Calculated properties

- SnSTe [Pmc21]: rev-vdW-DF2 unit-cell volume 330.8 Å³, number of formula units Z 4
- Tl2Ca2Pb2Mg3Ge4S16 [I-42d]: HSE06 unit-cell volume (116 atoms) 2806 Å³
- rhombohedral GaAl6P7 (gallium aluminum phosphide) [R3m, No. 160]: GFN1-xTB (tight binding) unit-cell volume (hexagonal axes) 906.6 Å³, number of formula units Z 3
- orthorhombic Ag2HgGeO4 [Fmm2, No. 42]: r²SCAN unit-cell volume (Z = 4) 486.7 Å³
- Ca2MgHgS4 [I-42m]: r²SCAN unit-cell volume 438.7 Å³, number of formula units Z 2
- monoclinic CuBiTe (copper bismuth telluride) [C2/c, No. 15]: r²SCAN unit-cell volume 638.0 Å³, number of atoms in the cell 24
- orthorhombic intermetallic Eu3RhZn10 [Pmmm, No. 47]: PBE+U unit-cell volume (Z = 1) 301.6 Å³
- monoclinic K2PdF4 (potassium palladium fluoride) [C2/m, No. 12]: rev-vdW-DF2 unit-cell volume (Z = 2) 243.5 Å³
- rhombohedral (SOF3)(BF4) [R3m, No. 160]: HSE06+D3 unit-cell volume (hexagonal axes, 30 atoms) 396.6 Å³, volume per atom 13.22 Å³
- In4Al3GaP8 [P3m1]: GGA-PBEsol unit-cell volume 363.5 Å³, number of formula units Z 1
- orthorhombic intermetallic TiNbRh6Pb4 [Cmmm, No. 65]: r²SCAN unit-cell volume 422.8 Å³, number of atoms in the cell 24
- cubic Ti4CuTe8 (titanium copper telluride) [F-43m, No. 216]: GGA-PBEsol unit-cell volume 1334 Å³, number of atoms in the cell 52, volume per atom 25.65 Å³
- MgPo [F-43m]: r2SCAN+rVV10 unit-cell volume (Z = 4) 290.9 Å³
- Cu: optB86b-vdW unit-cell volume (4 atoms) 46.62 Å³, volume per atom 11.65 Å³
- L1₂-ordered AgPd3: LDA unit-cell volume (Z = 1) 58.15 Å³
- monoclinic SrLa5P6 (strontium lanthanum phosphide) [C2/m, No. 12]: r2SCAN+rVV10 unit-cell volume 670.1 Å³, number of atoms in the cell 24